Computed values

Na2ScSbS4 (P2/m) was studied in DFT-PBEsol, where its S–neighbour distance averaged over the 6 closest atoms equals 2.767 angstrom.